| Formula | Space group | System | Functional | Median mean free path of heat carriers [nm] | Median group speed of heat-conducting phonon modes [km s⁻¹] | Median phonon lifetime (heat-carrying modes) [ps] |
|---|---|---|---|---|---|---|
| FeY3O6 | Cmc21, no. 36 | at 600 K | r2SCAN+U | 21 | 3.3 | 4.9 |
| CdO | Fm-3m | at 300 K | DFT-r2SCAN | 72 | 2.4 | 27 |
| orthorhombic ZnGeN2 | Pna21, no. 33 | at 300 K | DFT-r2SCAN | 470 | 3.8 | 100 |
| BiMnB2O6 | P-1, no. 2 | at 600 K | r2SCAN+U | 4.6 | 2.6 | 2.2 |
| SrBiSbO6 | P-31c | at 300 K | DFT-r2SCAN | 45 | 2.5 | 16 |
| SiS2 | P21/c, no. 14 | at 600 K | r2SCAN+rVV10 | 9.9 | 2.2 | 4.1 |
| SnZrSr2O6 | P21/c, no. 14 | at 300 K | DFT-r2SCAN | 33 | 3.3 | 9.0 |
| spinel CoFe2O4 | Fd-3m | at 300 K | r2SCAN+U | 160 | 3.7 | 43 |
| CrWF6 | R-3 | at 600 K | r2SCAN+U | 15 | 3.3 | 4.3 |
| Mg2SeO3F2 | Pnma, no. 62 | at 300 K | DFT-r2SCAN | 34 | 3.2 | 8.7 |
| SrSb2O4 | C2/m | at 300 K | r2SCAN+rVV10 | 23 | 2.2 | 9.4 |
| ZnNiP2O7 | P-1 | at 300 K | r2SCAN+U | 32 | 3.5 | 7.7 |
| double perovskite TaNdSr2O6 | - | at 300 K | DFT-r2SCAN | 16 | 2.6 | 5.4 |
| delafossite CoCuO2 | R-3m, no. 166 | at 300 K | r2SCAN+U | 150 | 4.2 | 31 |
| Ga2FeSe4 | P-42m, no. 111 | at 300 K | DFT-r2SCAN | 100 | 2.1 | 46 |
| alpha-Sm2S3 | Pnma, no. 62 | at 300 K | DFT-r2SCAN | 25 | 2.4 | 9.7 |